DFT results

| compound | space group | theory | remark | result |
|---|---|---|---|---|
| huntite-type TbGa3(BO3)4 | - | r2SCAN | 4f moments left out | total spin moment per formula unit 0.00 μB |
| monoclinic MgHg(SH)SCl | P21/m, #11 | HSE06+D3 | - | net moment 0.00 μB per formula unit |
| SrCa2IrO6 | P21/c | r2SCAN | - | net moment 0.00 μB/formula unit |
| Ba6ZrTi4TaN12 | P21/m | r2SCAN | - | magnetic moment 0.00 μB per formula unit |